Calculated properties

r2SCAN gives La4CoAg in C2/c a N(E<sub>F</sub>) of 0.91 per eV per atom. r2SCAN predicts that the Y-Ir-Au compound Y<sub>8</sub>IrAu<sub>2</sub> in No. 12 has a N(E<sub>F</sub>) of 0.54 per eV per atom. r2SCAN predicts that the Fe-Ir compound Fe<sub>5</sub>Ir<sub>4</sub> in No. 139 has a N(E<sub>F</sub>) of 0.76 per eV per atom. r2SCAN gives iron nickel antimonide (FeNi<sub>12</sub>Sb<sub>3</sub>) in No. 123 a N(E<sub>F</sub>) of 0.88 per eV per atom. r2SCAN gives Co6AlGe in P4/mmm a N(E<sub>F</sub>) of 0.39 per eV per atom. r2SCAN gives molybdenum iron gallium nitride (Mo<sub>2</sub>FeGaN) in No. 123 a N(E<sub>F</sub>) of 0.49 per eV per atom. r2SCAN predicts that AgGa7Al3 in P3m1 has a N(E<sub>F</sub>) of 0.33 per eV per atom. r2SCAN predicts that the Hf-Zn-Ga compound Hf<sub>3</sub>Zn<sub>4</sub>Ga<sub>2</sub> in No. 12 has a N(E<sub>F</sub>) of 0.34 per eV per atom. r2SCAN predicts that lanthanum palladium phosphide (LaPd<sub>2</sub>P<sub>2</sub>) in No. 129 has a N(E<sub>F</sub>) of 0.29 per eV per atom. r2SCAN gives Mn2Al3Si in Fd-3m a N(E<sub>F</sub>) of 0.30 per eV per atom. r2SCAN predicts that the Hf-Mn-Al compound Hf<sub>2</sub>Mn<sub>3</sub>Al in No. 166 has a N(E<sub>F</sub>) of 0.78 per eV per atom. r2SCAN predicts that Ti<sub>6</sub>C<sub>5</sub>F in No. 12 has a N(E<sub>F</sub>) of 0.32 per eV per atom.